DFT results

crystal & symmetry & functional & logarithmic volume derivative of the magnetic moment & modulus of hydrostatic compression [GPa] \\
\hline
Co2P-type MnFeP & - & r2SCAN & 0.22 & 181 \\
TiFeCo$_2$Ir$_2$Al$_2$ & #115 & r2SCAN & 0.63 & 211 \\
V$_2$S & #129 & r²SCAN+rVV10 & 5.15 & 58.2 \\
NbFe4In & F-43m & r2SCAN & 1.12 & 150 \\
La$_2$AgGa & #225 & r2SCAN & -4.79 & 54.0 \\
V8Ga & I4/mmm & r2SCAN & 10.0 & 150 \\
Lu$_2$Cr$_2$C$_3$ & #12 & r2SCAN & 4.92 & 164 \\
Sc$_2$Fe$_2$Al & #71 & r2SCAN & 1.41 & 83.7 \\